Simulation summary

Within r2SCAN+rVV10 with HSE06 band edges, Pnma MoO3(100) on C2/m As2Te3(001) is found to have a band offset VBM(MoO3) − VBM(As2Te3) of -3.27 eV and a band offset CBM(MoO3) − CBM(As2Te3) of -0.73 eV.
P61 In2Se3(10-10) on F-43m GaAs(110) was studied in r2SCAN+rVV10 with HSE06 band edges, where its band offset VBM(In2Se3) − VBM(GaAs) equals -1.00 eV and its band offset CBM(In2Se3) − CBM(GaAs) equals -0.444 eV.
the BaTe2(101) (I4/mcm)/MgB7(001) (Imma) interface was studied in r2SCAN+rVV10 with HSE06 band edges, where its band offset VBM(BaTe2) − VBM(MgB7) equals 0.72 eV and its band offset CBM(BaTe2) − CBM(MgB7) equals -0.35 eV.
Within r2SCAN+rVV10 with HSE06 band edges, the AuBr(001) (P42/ncm)/Rb2HgO2(001) (I4/mmm) interface is found to have a band offset VBM(AuBr) − VBM(Rb2HgO2) of -0.895 eV and a band offset CBM(AuBr) − CBM(Rb2HgO2) of -1.78 eV.